formula; space group; theory; result
Sn2AgSeS3; R-3m, rhombohedral; r²SCAN+rVV10; "elastic constant C11 92.6 GPa; elastic constant C12 58.7 GPa; elastic constant C13 38.4 GPa; elastic constant C44 9.6 GPa; elastic constant C14 7.8 GPa"
K2IrCl5·H2O; Pnma; DFT-r2SCAN; "elastic constant C44 11.8 GPa; elastic constant C55 11.1 GPa; elastic constant C66 9.9 GPa"
Al2Ag5Ca; Immm, orthorhombic; DFT-r2SCAN; "elastic constant C44 16.1 GPa; elastic constant C55 38.8 GPa; elastic constant C66 24.4 GPa"
Sr2Rh3Sb4; Fmmm; DFT-r2SCAN; "elastic constant C44 34.3 GPa; elastic constant C55 26.5 GPa; elastic constant C66 26.3 GPa"
Rb2Li3AlO4; Ibam; DFT-r2SCAN; "elastic constant C44 12.4 GPa; elastic constant C55 12.6 GPa; elastic constant C66 55.1 GPa"
Zr2NiTe4; Cm, monoclinic; r²SCAN+rVV10; elastic constant C46 5.8 GPa
KBiNO3Cl3; P21/c, monoclinic; DFT-r2SCAN; "elastic constant C11 31.5 GPa; elastic constant C12 14.0 GPa; elastic constant C13 11.1 GPa; elastic constant C22 25.5 GPa; elastic constant C23 15.7 GPa; elastic constant C33 40.6 GPa"
AlYCO; P63mc, hexagonal; DFT-r2SCAN; "elastic constant C11 304 GPa; elastic constant C12 80.1 GPa; elastic constant C13 104 GPa; elastic constant C33 285 GPa; elastic constant C44 114 GPa"
Pt3IrLa4; Pmm2, orthorhombic; DFT-r2SCAN; "elastic constant C11 125 GPa; elastic constant C12 82.4 GPa; elastic constant C13 63.7 GPa; elastic constant C22 116 GPa; elastic constant C23 86.9 GPa; elastic constant C33 120 GPa"
HfRhPdAu; Pmmm; DFT-r2SCAN; "elastic constant C44 112 GPa; elastic constant C55 112 GPa; elastic constant C66 117 GPa"
Co2ZnSrF8; P2/m, monoclinic; r²SCAN+U; elastic constant C46 13.4 GPa
HgMg2Se3; Cc, monoclinic; r²SCAN+rVV10; "elastic constant C44 13.2 GPa; elastic constant C55 13.4 GPa; elastic constant C66 18.2 GPa; elastic constant C15 6.5 GPa; elastic constant C25 -6.9 GPa; elastic constant C35 -0.2 GPa"
Ru2Ca2O7; Ima2, orthorhombic; r²SCAN and HSE06; "elastic constant C11 259 GPa; elastic constant C12 104 GPa; elastic constant C13 120 GPa; elastic constant C22 229 GPa; elastic constant C23 86.9 GPa; elastic constant C33 336 GPa"
Zn9MgCa2; R-3m, rhombohedral; DFT-r2SCAN; "elastic constant C11 99.9 GPa; elastic constant C12 50.1 GPa; elastic constant C13 35.4 GPa; elastic constant C33 134 GPa; elastic constant C44 15.9 GPa; elastic constant C14 0.4 GPa"
SrAu4Cd2; I4/mmm; DFT-r2SCAN; "elastic constant C11 133 GPa; elastic constant C12 75.9 GPa; elastic constant C13 58.1 GPa; elastic constant C33 136 GPa; elastic constant C44 17.4 GPa; elastic constant C66 23.1 GPa"
C18H10F12I2N2; P-1; r²SCAN+rVV10; "elastic constant C11 22.8 GPa; elastic constant C12 11.6 GPa; elastic constant C13 11.5 GPa; elastic constant C22 27.7 GPa; elastic constant C23 15.8 GPa; elastic constant C33 21.2 GPa"
IrY2Si3; Fmmm, orthorhombic; DFT-r2SCAN; "elastic constant C44 92.8 GPa; elastic constant C55 57.5 GPa; elastic constant C66 55.4 GPa"
La6Ir2Te3Se; C2/m; r²SCAN+rVV10; "elastic constant C44 35.0 GPa; elastic constant C55 30.0 GPa; elastic constant C66 23.6 GPa; elastic constant C15 5.4 GPa; elastic constant C25 -2.9 GPa; elastic constant C35 -0.4 GPa"
Ga5IrY; P4/mmm, tetragonal; DFT-r2SCAN; "elastic constant C11 192 GPa; elastic constant C12 36.0 GPa; elastic constant C13 68.3 GPa; elastic constant C33 178 GPa; elastic constant C44 51.8 GPa; elastic constant C66 36.3 GPa"
MnV5P6O24; P1, triclinic; r²SCAN+U; "elastic constant C24 -15.6 GPa; elastic constant C25 1.6 GPa; elastic constant C26 -34.7 GPa; elastic constant C34 -8.7 GPa; elastic constant C35 -13.0 GPa; elastic constant C36 -7.4 GPa"
PdCuSbS3; P212121, orthorhombic; DFT-r2SCAN; "elastic constant C44 19.8 GPa; elastic constant C55 31.5 GPa; elastic constant C66 32.3 GPa"
Zn7Fe; Fm-3m, cubic; DFT-r2SCAN; "elastic constant C11 137 GPa; elastic constant C12 84.0 GPa; elastic constant C44 50.8 GPa"
TiP3O9; Cc; r²SCAN+U; elastic constant C46 2.8 GPa
Cu4La11Si6; C2/m, monoclinic; DFT-r2SCAN; "elastic constant C44 37.8 GPa; elastic constant C55 20.5 GPa; elastic constant C66 32.0 GPa; elastic constant C15 -3.7 GPa; elastic constant C25 -0.2 GPa; elastic constant C35 -3.4 GPa"
Bi4Se3S3; Pmc21, orthorhombic; r²SCAN+rVV10; "elastic constant C11 86.0 GPa; elastic constant C12 29.8 GPa; elastic constant C13 23.7 GPa; elastic constant C22 66.7 GPa; elastic constant C23 20.7 GPa; elastic constant C33 40.9 GPa"
Ba3PN; Pmc21; r²SCAN+rVV10; "elastic constant C44 6.6 GPa; elastic constant C55 23.7 GPa; elastic constant C66 19.4 GPa"
CH8BLiN2O; C2/c; r²SCAN+rVV10; "elastic constant C44 9.5 GPa; elastic constant C55 9.3 GPa; elastic constant C66 5.4 GPa; elastic constant C15 -8.7 GPa; elastic constant C25 -1.5 GPa; elastic constant C35 -4.3 GPa"
Na4P3; Cmcm, orthorhombic; DFT-r2SCAN; "elastic constant C44 19.3 GPa; elastic constant C55 22.6 GPa; elastic constant C66 24.4 GPa"
Cu3Cr2O8; P-1; r²SCAN+U; "elastic constant C11 154 GPa; elastic constant C12 70.7 GPa; elastic constant C13 72.1 GPa; elastic constant C22 99.9 GPa; elastic constant C23 54.1 GPa; elastic constant C33 144 GPa"
C14H8CuN6O2; P-1, triclinic; r²SCAN+rVV10; "elastic constant C44 4.6 GPa; elastic constant C55 6.3 GPa; elastic constant C66 15.8 GPa; elastic constant C14 4.0 GPa; elastic constant C15 -0.1 GPa; elastic constant C16 -5.8 GPa"
Al3IrY3Ge2; P-62m, hexagonal; DFT-r2SCAN; "elastic constant C11 171 GPa; elastic constant C12 53.8 GPa; elastic constant C13 66.6 GPa; elastic constant C33 217 GPa; elastic constant C44 101 GPa"
C24H16F4I2N2; P-1, triclinic; r²SCAN+rVV10; "elastic constant C45 7.9 GPa; elastic constant C46 -10.1 GPa; elastic constant C56 -14.1 GPa"